First-principles data

* KLaTi$_{2}$O$_{6}$ (P4/mmm), Ba dopant on a La site (Ba$_{\mathrm{La}}$), 1/4 substitution: SevenNet-l3i5 (machine-learned potential) substitution energy 3.57 eV
* Pd$_{2}$BeAl (Fm$\bar{3}$m), wavelength: 633, thickness: 10: DFT (PBEsol) minimum principal-axis plasma energy ħω_p,min 8.11 eV, plasma frequency anisotropy ω$_{p}$,mid/ω$_{p}$,max along the principal axes 1, reflectivity at 633 nm 75 %, plasmonic figure of merit −ε′/ε″ at 633 nm 1.90, L* 81, CIELAB a* 5
* PbMnO$_{3}$ (R$\bar{3}$m): r2SCAN+U net spin moment 0.60 μB per atom
* Na4SiO4 (P-421c): DFT (PBE) volumetric mass density 2.56 g/cm^3, energy relative to the most stable decomposition products 49 meV per atom, E$_{coh}$ 4.40 eV atom⁻¹ [experiment: Na4SiO4 (P-1): density = 2.5 g/cm³]
* CsAu$_{3}$Se$_{2}$ (P$\bar{3}$m1): r2SCAN+rVV10 net spin moment 0.00 μB per atom
* TlNbCl$_{6}$ (C2/c): r2SCAN meta-GGA ε$_{∞}$ 4.41
* CsPbAs (Imm2): r2SCAN+rVV10 calculated band gap E$_{g}$ 0.59 eV
* CrAl (Pm$\bar{3}$m): r2SCAN meta-GGA volumetric mass density 4.51 g/cm^3, E$_{coh}$ 3.77 eV atom⁻¹, DOS at the Fermi level 0.34 per eV per atom